Computed values

According to HSE06+D3, ScSeCl [Pmmn] has a unit cell volume of 152.2 Å³, a number of formula units Z of 2 and a volume per atom of 25.36 Å³. At the r2SCAN+rVV10 level, MoNi$_{5}$ [Cmmm] shows a unit cell volume (12 atoms) of 133.1 Å³ and a volume per atom of 11.09 Å³. At the revPBE+D3 level, zinc-blende AlP shows a unit cell volume (Z = 4) of 159.5 Å³. At the DFT-PBEsol level, GaCl$_{2}$ [Pnna] shows a unit cell volume (24 atoms) of 636.1 Å³. According to PET-OMat-S+D3(BJ) (machine-learned potential), Ba$_{2}$SrZr$_{2}$SnO$_{9}$ [P3m1] has a unit cell volume of 217.8 Å³ and a number of atoms in the cell of 15. According to DFT-HSE06, TiWGe [I4mm] has a unit cell volume of 91.99 Å³ and a number of atoms in the cell of 6. According to DFT-PBE, hcp Li has a unit cell volume (2 atoms) of 40.15 Å³. At the DFT (LDA) level, Ga$_{2}$Al$_{4}$Sb$_{5}$P [P3m1] shows a unit cell volume (Z = 1) of 319.8 Å³. At the HSE03 level, Sn$_{2}$CuIn [P4/mmm] shows a unit cell volume (Z = 1) of 92.69 Å³. At the DFT-PBEsol level, fergusonite GdNbO$_{4}$ shows a unit cell volume (Z = 4) of 298.3 Å³. According to DFT-PBEsol, Y$_{7}$ScO$_{4}$ [C2] has a unit cell volume (Z = 2) of 453.4 Å³. At the r2SCAN+rVV10 level, Ge$_{2}$ICl$_{3}$ [Cm] shows a unit cell volume of 391.1 Å³, a number of formula units Z of 2 and a volume per atom of 32.59 Å³.